First-principles data

DFT-r2SCAN predicts that CsK$_{3}$Zn$_{2}$Sn$_{2}$ (space group No. 6) has a unit cell volume (8 atoms) of 301.6 Å³. DFT-r2SCAN predicts that Cs$_{2}$Rb$_{2}$AuBr$_{3}$ (space group No. 65) has a cell volume (16 atoms) of 726.8 Å³. CHGNet 0.3.0 (machine-learned potential) gives ordered Cd$_{0.5}$Zn$_{0.5}$Se (space group No. 115) a unit-cell volume of 106.3 Å³ and a number of atoms in the cell of 4. DFT-PBEsol gives BaIrRhB$_{2}$ (space group No. 22) (remark: doubtful: it relaxed to a cell whose proportions differ from the given one's by over 8%) a unit cell volume of 341.9 Å³ and a number of formula units Z of 4. optB88-vdW gives PtPdSi$_{2}$ (space group No. 11) a volume of the unit cell of 124.2 Å³ and a number of formula units Z of 2. DFT-r2SCAN gives IrBe$_{3}$ (space group No. 139) a unit cell volume of 154.6 Å³ and a number of atoms in the cell of 16. DFT-PBE predicts that TiGeSi (space group No. 22) has a unit cell volume of 363.5 Å³ and a number of atoms in the cell of 24. SevenNet-0 (machine-learned potential) predicts that BaSbO$_{3}$ (space group No. 148) has a cell volume V (hexagonal axes) of 471.4 Å³ and a number of formula units Z of 6. DFT-r2SCAN predicts that WV$_{3}$Si$_{3}$Ge (space group No. 6) has a volume of the unit cell (8 atoms) of 109.9 Å³. AM05 predicts that Ti$_{3}$VC$_{2}$N$_{2}$ (space group No. 65) has a volume of the unit cell (16 atoms) of 148.7 Å³. DFT-PBEsol gives YRu$_{2}$Cd$_{3}$ (space group No. 191) a unit cell volume (Z = 1) of 116.4 Å³. r2SCAN+U predicts that RaFe$_{2}$(P$_{2}$O$_{7}$)$_{2}$ (space group No. 2) has a cell volume of 290.4 Å³ and a number of formula units Z of 1.